Calculated properties

Within r²SCAN, LaAgC (space group C2/m, monoclinic) is found to have a width of the energy range where the principal components of Re ε differ in sign of 0.00 eV and a mean imaginary part of the interband dielectric function from 800 to 2500 nm of 25. Y3Cu8In (space group R3m) was studied in r²SCAN, where its width of the energy range where the principal components of Re ε differ in sign equals 0.00 eV and its mean imaginary part of the interband dielectric function from 800 to 2500 nm equals 48.